Simulation summary

Within DFT-r2SCAN, Ba4PdAg3 [Pmm2] is found to have a modulus of rigidity (G) of 11.8 GPa, an E of 30.7 GPa, a Poisson's ratio σ of 0.30, a density of 5.84 g/cm3, a bulk modulus (K) of 24.9 GPa and a universal anisotropy index (5G_V/GR + KV/KR − 6) of 0.30.
GeSiB5 [C2] was studied in DFT-r2SCAN, where its modulus of rigidity (G) equals 144 GPa and its E equals 333 GPa.
CaNb2CN2 [P63/mmc] was studied in DFT-r2SCAN, where its modulus of rigidity (G) equals 150 GPa and its E equals 366 GPa.
Within r2SCAN+U, MgCo2O4 [Fd-3m] is found to have a modulus of rigidity (G) of 86 GPa and an E of 228 GPa.
Y6P5 [C2/m] was studied in DFT-r2SCAN, where its modulus of rigidity (G) equals 55.1 GPa, its E equals 134 GPa, its Poisson's ratio σ equals 0.21, its density equals 4.24 g/cm3, its bulk modulus (K) equals 78.2 GPa and its universal anisotropy index (5G_V/GR + KV/KR − 6) equals 0.34.
Within r2SCAN+rVV10, C7H4AgNO2S2 [P21/c] is found to have a modulus of rigidity (G) of 6.2 GPa, an E of 16.7 GPa, a Poisson's ratio σ of 0.34, a density of 2.53 g/cm3, a bulk modulus (K) of 17.2 GPa and a universal anisotropy index (5G_V/GR + KV/KR − 6) of 1.3.
Within DFT-r2SCAN, Ce2ZnSb4 [P-4m2] is found to have a modulus of rigidity (G) of 33 GPa and an E of 83 GPa.
WO2F2 [R3c] was studied in r2SCAN+rVV10, where its modulus of rigidity (G) equals 19 GPa and its E equals 44 GPa.
Within DFT-r2SCAN, CaNiRh2C [P4/mmm] is found to have a modulus of rigidity (G) of 76.1 GPa, an E of 200 GPa, a Poisson's ratio σ of 0.31, a density of 7.86 g/cm3, a bulk modulus (K) of 179 GPa and a universal anisotropy index (5G_V/GR + KV/KR − 6) of 0.14.
CeRh2B2C [I4/mmm] was studied in DFT-r2SCAN, where its modulus of rigidity (G) equals 63.4 GPa, its E equals 173 GPa, its Poisson's ratio σ equals 0.36, its density equals 8.39 g/cm3, its bulk modulus (K) equals 206 GPa and its universal anisotropy index (5G_V/GR + KV/KR − 6) equals 1.6.
Within r2SCAN+rVV10, C10H8N2O8 [P21/c] is found to have a modulus of rigidity (G) of 9.4 GPa, an E of 24.9 GPa, a Poisson's ratio σ of 0.33, a density of 1.84 g/cm3, a bulk modulus (K) of 21.3 GPa and a universal anisotropy index (5G_V/GR + KV/KR − 6) of 7.3.
Within r2SCAN+rVV10, Be4As2Te [P42/nmc] is found to have a modulus of rigidity (G) of 55 GPa and an E of 133 GPa.